In2AlAs3(1 1 0) surface (space group No. 20), film thickness 11.3 Å | DFT-PBEsol | surface ionization potential (IP) 4.66 eV
Na4LiVI8 (space group No. 65) | r²SCAN+U+rVV10 | formation energy -1.17 eV atom⁻¹
Ba2Ag2USe5 (space group No. 12) | r²SCAN+rVV10 | energy above the convex hull 0.0 meV per atom | cohesive energy 4.55 eV atom⁻¹ | density 6.64 g/cm³ | heat of formation with spin-orbit effects included -1.514 eV atom⁻¹
Ba2ZrTiN4 (space group I-4) | DFT (r2SCAN) (remark: doubtful) | CBM effective mass 1.47 m0
Y4Pt4Ga (space group No. 12) | HSE03 | theoretical energy gap 0.00 eV
Pd3Te4 (space group No. 227) | DFT (r2SCAN) | rms Fermi velocity √⟨v_F²⟩ 0.46 ×10⁶ m/s | logarithmic average phonon frequency ω_log 10 meV | α²F(ω)/ω-weighted RMS phonon energy 13 meV | λ⟨ω²⟩ 80 meV² | phonon energy at 50% of the integrated e-ph coupling strength λ 11 meV | energy of the highest-frequency phonon mode 24 meV
Ti2Ni-type Mg2Pd | DFT (r2SCAN) | T_c using a Morel–Anderson pseudopotential μ* of 0.10 0.00 K | T_c using a Morel–Anderson pseudopotential μ* of 0.16 0.00 K
TiRe3S4Se4 (space group P3m1) | HSE06+D3(BJ) | average DOS within approximately ±0.4 eV of the Fermi level 0.568 states/eV per atom
YBiO4 (space group I41/amd) | DFT-PBEsol (remark: without LO-TO splitting) | highest optical phonon frequency at Γ 688 cm^-1
cubic ZnS (110) with a CsHgF3 (110) overlayer | r²SCAN+rVV10 with HSE06 band edges | VBO (film − the substrate) -1.42 eV | CBO (film − the substrate) -2.49 eV
C8H18Cl6N10P6 (space group P-1) | r²SCAN+rVV10 shifted to the HSE06 gap | direct absorption edge (α = 1 μm⁻¹) 5.09 eV | theoretical energy difference ΔE (absorption onset minus band gap) 0.06 eV | direct absorption edge (α = 10 μm⁻¹) 6.60 eV | direct absorption coefficient at 589 nm 0.00 per μm | limiting efficiency of a 0.5-micrometre-thick solar cell based on the direct absorption spectrum 0.0 %
Hf2TiPt4Sb4 (space group No. 121) | DFT (r2SCAN) | vibrational Helmholtz energy A_vib at 50 K 26 meV per atom | vibrational Helmholtz energy A_vib at 100 K 21 meV per atom | vibrational Helmholtz energy A_vib at 200 K 0.0 meV per atom | vibrational Helmholtz energy A_vib at 298 K -33 meV per atom | vibrational Helmholtz energy A_vib at 600 K -178 meV per atom | vibrational Helmholtz energy A_vib at 1000 K -430 meV per atom
Sc2NiRu3 (space group No. 166) | DFT (r2SCAN) | incompressibility 192 GPa
BaGePoO6 (space group No. 188) | DFT (r2SCAN) | energy above the convex hull 42 meV per atom | cohesive energy 4.51 eV atom⁻¹ | density 6.13 g/cm³ | heat of formation with spin-orbit effects included -1.636 eV atom⁻¹
SrCaMgSbAs (space group No. 36), lanthanum atom occupying a calcium lattice site, at the chemical potential limit most favorable to the defect | r²SCAN+rVV10 with HSE06 band edges | formation energy with the Fermi level at midgap 0.32 eV
M′-type neodymium orthotantalate | DFT (r2SCAN) | formation energy -3.51 eV atom⁻¹
Cu5Zn2Ga (space group No. 139) | DFT (r2SCAN) | shear modulus μ 42.7 GPa | E-modulus 116 GPa | Poisson coefficient 0.36 | density 8.75 g/cm³ | bulk modulus B 141 GPa | elastic anisotropy (universal index) 5.5
ordered Mg0.75Cd0.25S (space group No. 215), nitrogen atom occupying a sulfur lattice site | r²SCAN, against HSE06's band edges | donor transition level below the conduction band minimum 3.10 eV | defect acceptor level above the valence band edge 1.17 eV | ionisation energy of the defect's deepest level with respect to the closer band edge 1.17 eV | photon energy ħω_max at the maximum of the defect emission band 1.97 eV | classical capture barrier 1.51 eV
Ti2TaV3C4 (space group C2) | DFT (r2SCAN) | density 6.891 g/cm³ | nearest-neighbor distance averaged over all atoms 2.046 Å | cell length a 5.106 Å | b 9.238 Å | lattice constant c 5.106 Å | cell angle beta (conventional cell) 107.2 °
Mg2B24C (space group No. 118), carbon vacancy, at the chemical potential limit most favorable to the defect | r²SCAN with HSE06 band edges (remark: further charges may be stable) | energy of formation for net charge -4 with the electron chemical potential at the VBM 12.60 eV
melt-quenched amorphous 52GeO2–30ZrO2–18TiO2 (mol%) | r²SCAN with HSE06's shift (remark: a learned potential made the glass) | theoretical Tauc optical gap 4.71 eV | real part of the refractive index at 633 nm 1.941
HgIn2ZrBr6 (space group No. 146) | hybrid DFT (HSE06) | theoretical smallest direct band-gap energy E_g,dir 2.56 eV | theoretical E_g^SOC 2.44 eV | theoretical direct gap E_g,dir with spin-orbit coupling included 2.50 eV
P2S7 (space group No. 2) | r²SCAN+rVV10 | elastic stiffness constant C44 8.3 GPa | elastic stiffness constant C55 11.8 GPa | elastic stiffness constant C66 10.4 GPa | elastic stiffness constant C14 -1.6 GPa | elastic stiffness constant C15 -0.7 GPa | elastic stiffness constant C16 3.2 GPa
Li6ZnO4 (space group No. 137) | DFT (r2SCAN) | formation energy -1.94 eV atom⁻¹
IrGaB (space group No. 63) | DFT (r2SCAN) | mean atomic volume 12.6 Å³/atom
Ho2RuB6 (space group No. 55) | DFT (r2SCAN) | maximum ρλ over the transport axes 110 ×10⁻¹⁶ Ω m²
C12H8Br2AgN4 (space group P-1), on the lattice of C12H8Br2CuN4 | MS-B86bl (remark: doubtful: a missing or small moment may come from starting with too little spin, or none) | average DOS within approximately ±0.4 eV of the Fermi level 0.104 states/eV per atom
InTiF5 (space group No. 71), CB electrons | r²SCAN+U+SOC (remark: The electrons are so heavy that they may hop rather than move in bands, which the calculation assumes) | absolute Seebeck coefficient S(T = 600 K) at doping level N = 1e+18 cm⁻³ -817 μV K⁻¹ | absolute Seebeck coefficient S(T = 600 K) at doping level N = 1e+19 cm⁻³ -618 μV K⁻¹ | absolute Seebeck coefficient S(T = 600 K) at doping level N = 1e+20 cm⁻³ -420 μV K⁻¹ | absolute Seebeck coefficient S(T = 600 K) at doping level N = 1e+21 cm⁻³ -222 μV K⁻¹
melt-quenched amorphous 88.9HfO2–11.1La2O3 (mol%) | r²SCAN+rVV10 (remark: a learned potential made the glass) | minimum thermal conductivity at 300 K (Cahill-Pohl model) 0.87 W/mK | high-T Cahill-Watson-Pohl minimum thermal conductivity 0.96 W/mK | longitudinal speed of sound 4.78 km/s | transverse sound velocity v_t 2.43 km/s
NaPb2BiCl8 (space group P2/m) | hybrid DFT (HSE06) | theoretical smallest direct band-gap energy E_g,dir 4.10 eV | theoretical E_g^SOC 2.79 eV | theoretical direct gap E_g,dir with spin-orbit coupling included 3.06 eV
YTi2InC (space group No. 123) | DFT-PBEsol (remark: without LO-TO splitting) | highest optical phonon frequency at Γ 605 cm^-1
ZrSeS (space group No. 156), hole transport | r²SCAN+SOC (remark: The undoped crystal's own electrons and holes change the coefficient by 10 μV/K or more up to 10¹⁹ per cm³ at 900 K, and the second set's often at heavier doping and lower temperature too. Those values hang on the gap, and on giving electrons and holes the same relaxation time. r2SCAN usually makes a gap too narrow. HSE06 gives these bands a gap of 1.19 eV) | absolute Seebeck coefficient S(T = 300 K) at doping level N = 1e+18 cm⁻³ 484 μV K⁻¹ | absolute Seebeck coefficient S(T = 300 K) at doping level N = 1e+19 cm⁻³ 295 μV K⁻¹ | absolute Seebeck coefficient S(T = 300 K) at doping level N = 1e+20 cm⁻³ 143 μV K⁻¹ | absolute Seebeck coefficient S(T = 300 K) at doping level N = 1e+21 cm⁻³ 41 μV K⁻¹